CrWF₆ in No. 148 was studied in r²SCAN+U, where its volume equals 13 Å³/atom.
Within DFT (r2SCAN), CaMg₉Ga₃ in No. 12 is found to have a permittivity at 633 nm (ε1) of -23 and a permittivity at 633 nm (ε2) of 20.
Within DFT (r2SCAN), Cu3BiO6 in Cmmm is found to have a density of states within about 0.2 eV of the Fermi level of 0.860 states/eV per atom.
Within DFT (r2SCAN), the YTaB₄(110) surface in No. 55 is found to have a surface energy of 2.6 J/m2.
Within hybrid DFT (HSE06), the Ga_Ge defect in Ge is found to have a net spin moment (charge -1) of 0 μB.
Mn on Ca's site in SrCaU2O8 in C2/m was studied in r²SCAN, against HSE06's band edges, where its defect's donor level, below the conduction-band bottom equals 1.72 eV and its defect's deepest level, from the nearer band edge equals 1.72 eV.
Within r²SCAN+rVV10 with HSE06 band edges, O vacancy in AgVO3·H2O in Pnma (site 4c at 0.45 0.25 0.84, in the growth that favours it most) is found to have a formation energy with Fermi level at valence band top (charge +2) of -1.02 eV, a formation energy with Fermi level at valence band top (charge +1) of 0.35 eV, a formation energy with Fermi level at valence band top (charge 0) of 2.10 eV, a formation energy with Fermi level at valence band top (charge -1) of 4.15 eV and a formation energy with Fermi level at valence band top (charge -2) of 7.22 eV.
AcAsO₄ in No. 14 was studied in DFT (r2SCAN), where its energy above hull equals 0.0 meV/atom, its cohesive energy equals 5.61 eV/atom, its density equals 6.80 g/cm³ and its formation energy with spin-orbit coupling equals -2.643 eV/atom.
LaPt₂Al₃ in No. 12 was studied in DFT (r2SCAN), where its volume equals 19 Å³/atom.
Within DFT (r2SCAN), K₂ZnSb(SH)S₃ in No. 2 is found to have an elastic constant (C45) of -0.4 GPa, an elastic constant (C46) of 0.6 GPa and an elastic constant (C56) of -0.1 GPa.
MgSiF₆ in No. 225 was studied in DFT (r2SCAN), where its nearest neighbours (Si–F) equals 1.69 Å and its nearest neighbours (Mg–F) equals 1.97 Å.
Within DFT (r2SCAN), Ca3NiGa3Si2 in P-62m is found to have an absorption of a small sphere in water (400 to 700 nm) of 15 μm²/μm³ and an absorption of a small sphere in water (700 to 1350 nm) of 4.4 μm²/μm³.